Computed values

Rh was studied in rSCAN, where its volume of the unit cell (4 atoms) equals 54.96 Å³.
Within r2SCAN+U, RbInNpCl6 (P42nm) is found to have a unit cell volume of 675.9 Å³, a number of formula units Z of 2 and a volume per atom of 37.55 Å³.
Li2SeO4·H2O (P2_1) was studied in r2SCAN+rVV10, where its unit cell volume (Z = 2) equals 217.4 Å³.
Within r²SCAN, manganese iron boride (MnFe3B4) (Pmm2) is found to have a cell volume of 65.52 Å³ and a number of formula units Z of 1.
Within r²SCAN, Sc3In2GaN6 (C2/m) is found to have a cell volume of 276.6 Å³, a number of atoms in the cell of 24 and a volume per atom of 11.53 Å³.
Within r2SCAN+rVV10, CuO4S (P2_1/m) is found to have a cell volume V (12 atoms) of 146.8 Å³.
silver platinum oxide (Ag2Pt3O8) (C2/m) was studied in r²SCAN, where its conventional cell volume (Z = 2) equals 338.3 Å³ and its volume per atom equals 13.01 Å³.
lanthanum bismuth scandium oxide (LaBi2ScO6) (P4/mmm) was studied in r2SCAN+rVV10, where its unit cell volume equals 151.1 Å³, its number of atoms in the cell equals 10 and its volume per atom equals 15.11 Å³.